Simulation summary

| compound | space group | theory | remark | result |
|---|---|---|---|---|
| orthorhombic YTiO3 | - | hybrid DFT (HSE06) | - | unit cell volume (Z = 4) 230.0 Å³; volume per atom 11.50 Å³ |
| cubic SrSnO3 | Pm-3m | PET-MAD-S 1.6+D3(BJ) (machine-learned potential) | - | unit cell volume (Z = 1) 66.42 Å³ |
| Ni2NBr | P3m1 | PET-MAD-S 1.6 (machine-learned potential) | - | unit cell volume 57.92 Å³; number of formula units Z 1 |
| LuHBr2 | Immm | r2SCAN+rVV10 | - | unit cell volume (8 atoms) 208.3 Å³; volume per atom 26.04 Å³ |
| FeGeS2 | C222 | r2SCAN+rVV10 | - | unit cell volume 3000 Å³; number of formula units Z 36 |
| SrFeSb2O6 | R3 | hybrid DFT (HSE06) | doubtful: the run may have ended in a false, metastable or unconverged electronic or spin state | unit cell volume (hexagonal axes) 452.0 Å³; number of formula units Z 3 |
| FeCoPt2 | F-43m | PET-OMat-S (machine-learned potential) | - | unit cell volume (Z = 4) 226.3 Å³ |
| tausonite (SrTiO3) | - | DFT (PBEsol) | - | unit cell volume (5 atoms) 58.91 Å³ |